Simulation summary

Q: What does DFT (r2SCAN) give for Ga1 Y2 in Pnma?
A: The energy above the convex hull is 31 meV/atom, the E_coh is 4.21 eV per atom, the D(E_F) is 0.68 per eV per atom, the bare electronic specific heat coefficient γ is 4.80 mJ/(mol K²) and the volumetric mass density is 5.12 g/cm3.

Task: estimate the DFT (r2SCAN) result for Ir5 Ni1 Zn6 in Cmmm.
Answer: energy above the convex hull 49 meV/atom, E_coh 4.29 eV per atom, D(E_F) 0.51 per eV per atom, bare electronic specific heat coefficient γ 14.5 mJ/(mol K²), volumetric mass density 14.73 g/cm3 and heat of formation with spin-orbit effects included -0.183 eV per atom

Q: What does DFT (r2SCAN) give for Hf5 Mn4 Rh1 in P4/mmm?
A: The energy above the convex hull is 88 meV/atom, the E_coh is 5.24 eV per atom, the D(E_F) is 0.71 per eV per atom, the bare electronic specific heat coefficient γ is 16.8 mJ/(mol K²), the volumetric mass density is 12.19 g/cm3 and the heat of formation with spin-orbit effects included is -0.229 eV per atom.

Q: What does DFT (r2SCAN) give for As1 La2 Rh3 in R-3m?
A: The energy above the convex hull is 103 meV/atom, the E_coh is 5.41 eV per atom, the D(E_F) is 0.65 per eV per atom, the bare electronic specific heat coefficient γ is 9.12 mJ/(mol K²) and the volumetric mass density is 9.70 g/cm3.

Task: estimate the DFT (r2SCAN) result for In3 Pd12 Sb1 in P4/mmm.
Answer: energy above the convex hull 21 meV/atom, E_coh 4.15 eV per atom, D(E_F) 0.60 per eV per atom, bare electronic specific heat coefficient γ 22.7 mJ/(mol K²), volumetric mass density 11.28 g/cm3 and heat of formation with spin-orbit effects included -0.460 eV per atom

Q: What does DFT (r2SCAN) give for Ca1 Ir2 Zn3 in P6/mmm?
A: The energy above the convex hull is 0.0 meV/atom, the E_coh is 3.89 eV per atom, the D(E_F) is 0.53 per eV per atom, the bare electronic specific heat coefficient γ is 7.50 mJ/(mol K²), the volumetric mass density is 10.04 g/cm3 and the heat of formation with spin-orbit effects included is -0.416 eV per atom.

Q: What does DFT (r2SCAN) give for Sr3Rh7Zn2 in R-3m?
A: The energy above the convex hull is 0.0 meV/atom, the E_coh is 4.22 eV per atom, the D(E_F) is 0.75 per eV per atom, the bare electronic specific heat coefficient γ is 21.4 mJ/(mol K²) and the volumetric mass density is 8.53 g/cm3.

Task: estimate the DFT (r2SCAN) result for Sc3 Zr2 in C2/m.
Answer: energy above the convex hull 36 meV/atom, E_coh 4.67 eV per atom, D(E_F) 0.82 per eV per atom, bare electronic specific heat coefficient γ 9.70 mJ/(mol K²) and volumetric mass density 4.36 g/cm3

Task: estimate the DFT (r2SCAN) result for In2 Pd1 Zr1 in Cmcm.
Answer: energy above the convex hull 81 meV/atom, E_coh 4.13 eV per atom, D(E_F) 0.61 per eV per atom, bare electronic specific heat coefficient γ 5.72 mJ/(mol K²) and volumetric mass density 8.74 g/cm3

Q: What does DFT (r2SCAN) give for Au1 Ir1 Sc2 in P4/mmm?
A: The energy above the convex hull is 54 meV/atom, the E_coh is 5.59 eV per atom, the D(E_F) is 0.47 per eV per atom, the bare electronic specific heat coefficient γ is 4.44 mJ/(mol K²), the volumetric mass density is 11.11 g/cm3 and the heat of formation with spin-orbit effects included is -0.950 eV per atom.

Q: What does r2SCAN+rVV10 give for Bi3 Sb1 in Pmm2?
A: The energy above the convex hull is 13 meV/atom, the E_coh is 2.60 eV per atom, the D(E_F) is 0.07 per eV per atom, the bare electronic specific heat coefficient γ is 0.72 mJ/(mol K²), the volumetric mass density is 9.06 g/cm3 and the heat of formation with spin-orbit effects included is 0.020 eV per atom.

Task: estimate the r2SCAN+rVV10 result for Bi1 Ca1 Zr1 in P4/nmm.
Answer: energy above the convex hull 10 meV/atom, E_coh 4.31 eV per atom, D(E_F) 0.27 per eV per atom, bare electronic specific heat coefficient γ 1.92 mJ/(mol K²), volumetric mass density 6.84 g/cm3 and heat of formation with spin-orbit effects included -0.704 eV per atom

Task: estimate the DFT (r2SCAN) result for Au6 Cu1 Mn1 in C2/m.
Answer: energy above the convex hull 21 meV/atom, E_coh 3.58 eV per atom, D(E_F) 0.32 per eV per atom, bare electronic specific heat coefficient γ 6.00 mJ/(mol K²), volumetric mass density 16.31 g/cm3 and heat of formation with spin-orbit effects included -0.132 eV per atom

Q: What does DFT (r2SCAN) give for Fe3 Mn1 Nb2 in P63/mmc?
A: The energy above the convex hull is 36 meV/atom, the E_coh is 5.05 eV per atom, the D(E_F) is 0.76 per eV per atom, the bare electronic specific heat coefficient γ is 10.74 mJ/(mol K²) and the volumetric mass density is 8.22 g/cm3.

Q: What does r2SCAN+rVV10 give for Sb3 Y2 Zr1 in I4/mmm?
A: The energy above the convex hull is 67 meV/atom, the E_coh is 4.99 eV per atom, the D(E_F) is 0.33 per eV per atom, the bare electronic specific heat coefficient γ is 4.68 mJ/(mol K²), the volumetric mass density is 6.35 g/cm3 and the heat of formation with spin-orbit effects included is -1.151 eV per atom.

Q: What does DFT (r2SCAN) give for Cu1 Pd2 Sn1 in Fm-3m?
A: The energy above the convex hull is 11 meV/atom, the E_coh is 4.22 eV per atom, the D(E_F) is 0.36 per eV per atom, the bare electronic specific heat coefficient γ is 3.40 mJ/(mol K²), the volumetric mass density is 10.67 g/cm3 and the heat of formation with spin-orbit effects included is -0.379 eV per atom.
Experimentally, Cu1 Pd2 Sn1 (cabriite, Pmmm) has a density of 10.73 g/cm³ (X-ray density).